Calculated properties

Sc2Rh3Ge5 (Cmc21) | r2SCAN | unit cell volume (40 atoms): 657.6 Å³
MoTi2Nb2Ta (Cmmm) | r2SCAN | unit cell volume (12 atoms): 207.1 Å³